CsGaP2 in P21, temperature: 900, bands: hse06, carriers: holes, doping: 19 by strained cells' levels (r²SCAN, without spin-orbit coupling) -> DP constant for holes 1.7 eV
SSe8 in C2, temperature: 600, bands: hse06, carriers: holes, doping: 19 by strained cells' levels (r²SCAN, without spin-orbit coupling) -> DP constant for holes 1.7 eV
InS in P63/mmc by strained cells' levels (r²SCAN, without spin-orbit coupling) -> DP constant for holes 2.7 eV
Au3Pt2Sb2Sc5Sn3 in Imm2, temperature: 300, bands: hse06, carriers: holes, doping: 19 by strained cells' levels (r²SCAN, without spin-orbit coupling) -> DP constant for holes 2.3 eV